We ran revPBE+D3(BJ) on tetragonal GeO2 and found that its cell volume is 57.36 Å³ and its number of atoms in the cell is 6. We ran GGA-PBE on WC (space group P63/mmc) and found that its cell volume is 42.51 Å³ and its number of formula units Z is 2. When famatinite-type Cu3AsSe4 is calculated with r²SCAN, the cell volume (Z = 2) is 342.2 Å³. We ran MACE-MPA-0 (machine-learned potential) on Al2InGa3N3Sb3 (space group No. 157) and found that its cell volume (Z = 1) is 241.8 Å³. When ZnS (space group No. 186) is calculated with GGA-PBEsol, the cell volume (32 atoms) is 614.8 Å³. When HgTe (space group No. 216) is calculated with Stillinger-Weber (force field), the cell volume (8 atoms) is 269.6 Å³ and the volume per atom is 33.70 Å³. When Zr2Ga (space group No. 194) is calculated with r²SCAN, the cell volume (Z = 2) is 119.8 Å³. We ran r²SCAN on Nb2Cu3Ga (space group No. 194) and found that its cell volume (Z = 2) is 167.9 Å³. When AuSnTe (space group No. 198) is calculated with r2SCAN+rVV10, the cell volume (12 atoms) is 310.1 Å³. We ran r²SCAN on TlVTe3 (space group No. 20) and found that its cell volume (20 atoms) is 607.5 Å³. When TiZrCGe (space group No. 187) is calculated with r2SCAN+SOC, the cell volume is 119.4 Å³ and the number of atoms in the cell is 8. When Ni4GaAl3 (space group No. 229) is calculated with r²SCAN, the cell volume is 187.8 Å³, the number of formula units Z is 2 and the volume per atom is 11.74 Å³. We ran revPBE on ordered Li2InSb0.5As0.5 (space group No. 123) and found that its cell volume is 163.9 Å³, its number of atoms in the cell is 8 and its volume per atom is 20.49 Å³. We ran r2SCAN+rVV10 on C26H16N8O2 (space group No. 2) and found that its cell volume (52 atoms) is 520.0 Å³. When TiNbC2 (space group No. 160) is calculated with vdW-DF3-opt2, the cell volume (hexagonal axes) is 130.2 Å³ and the number of formula units Z is 3. We ran PET-OMAD-S (machine-learned potential) on P2Se5 (space group No. 43) and found that its cell volume (56 atoms) is 1567 Å³ and its volume per atom is 27.99 Å³. We ran PET-OMat-S (machine-learned potential) on Ca2Au3InAl4 (space group No. 115) and found that its cell volume (Z = 1) is 211.8 Å³ and its volume per atom is 21.18 Å³. When Bi6WO12 (space group R-3) is calculated with GGA-PBEsol, the cell volume (hexagonal axes, 57 atoms) is 858.7 Å³ and the volume per atom is 15.06 Å³. When Li3Sb(OH)6Cl2 (space group No. 166) is calculated with r2SCAN+rVV10, the cell volume (hexagonal axes) is 563.2 Å³, the number of atoms in the cell is 54 and the volume per atom is 10.43 Å³. We ran MACE-MPA-0 (machine-learned potential) on SnGe3O8 (space group No. 12) and found that its cell volume is 249.7 Å³ and its number of formula units Z is 2. We ran vdW-DF-C09 on Y2IrNi3 (space group No. 166) and found that its cell volume (hexagonal axes) is 277.3 Å³ and its number of atoms in the cell is 18. When K6ZnSe4 (space group No. 186) is calculated with PET-MAD-S 1.6 (machine-learned potential), the cell volume is 709.7 Å³, the number of formula units Z is 2 and the volume per atom is 32.26 Å³. When KRb2MoSe4 (space group No. 121) is calculated with MACE-MPA-0 (machine-learned potential), the cell volume is 569.3 Å³, the number of formula units Z is 2 and the volume per atom is 35.58 Å³. When YSc3AlN5 (space group No. 8) is calculated with vdW-DF, the cell volume is 240.0 Å³, the number of atoms in the cell is 20 and the volume per atom is 12.00 Å³. We ran OFR2 on TiRuGe (space group No. 187) and found that its cell volume is 44.56 Å³ and its number of formula units Z is 1. We ran r2SCAN+rVV10 on RbNbO3 (space group No. 217) and found that its cell volume (40 atoms) is 538.8 Å³. We ran BLYP on MgPb3Zn2Te6 (space group P3m1) and found that its cell volume (Z = 1) is 496.7 Å³. When NiRhCl6 (space group No. 149) is calculated with r2SCAN+U, the cell volume (8 atoms) is 182.6 Å³. We ran DFT-LDA on trigonal Te and found that its cell volume (3 atoms) is 96.43 Å³. We ran GGA-PBEsol on TaW (space group No. 67) and found that its cell volume is 132.3 Å³, its number of formula units Z is 4 and its volume per atom is 16.54 Å³. We ran r2SCAN+rVV10 on CrRuO5 (space group Pnma) and found that its cell volume (Z = 4) is 356.4 Å³. When Ru4NiPt3Al8 (space group No. 139) is calculated with GGA-PBEsol, the cell volume (32 atoms) is 424.4 Å³.